DFT results

[HSE06] In3NSb2 (space group I-4m2): unit cell volume (12 atoms) = 325.4 Å³
[r²SCAN] NpVB4 (space group Cmmm): cell volume V (24 atoms) = 243.4 Å³, volume per atom = 10.14 Å³
[rSCAN] AuAsO4 (space group I-4): conventional cell volume = 162.3 Å³, number of atoms in the cell = 12
[mBEEF] Al6Ir2Nb (space group Fmmm): unit-cell volume (Z = 4) = 520.2 Å³
[MACE-MPA-0 (machine-learned potential)] AlMn2V (space group P4/mmm): unit cell volume = 49.34 Å³, number of formula units Z = 1, volume per atom = 12.33 Å³
[r²SCAN+rVV10] CrAsS3 (space group Pnma): volume of the conventional unit cell = 388.8 Å³, number of atoms in the cell = 20
[PBE+U] SnMn3O8 (space group P63mc): unit cell volume (Z = 2) = 276.7 Å³
[r²SCAN] Sn2Ti3Zr3 (space group Pm): unit cell volume = 162.5 Å³, number of formula units Z = 1
[BEEF-vdW] Cu4AlRh (space group P4/mmm): unit-cell volume (Z = 1) = 77.70 Å³, volume per atom = 12.95 Å³
[r²SCAN] BiMg2TaO6 (space group R3): cell volume (hexagonal axes) = 355.8 Å³, number of formula units Z = 3
[optPBE-vdW] LaMgGe2 (space group P4/mmm): conventional cell volume = 93.68 Å³, number of atoms in the cell = 4
[GGA-PBEsol] CoMgAs (space group Pnma): unit cell volume = 171.8 Å³, number of atoms in the cell = 12